DFT results

According to PBE with spin-orbit coupling, by independent particles and with the shift to HSE06's gap, where absorption reaches 1 per μm, demicheleite-(Cl) (BiSCl) [Pnma] (gap: HSE06, wavelength: 900, thickness: 500) (remark: by direct transitions alone, 0.35 eV above the indirect gap) has a photon energy at which absorption reaches 1 per μm with spin-orbit coupling of 2.27 eV.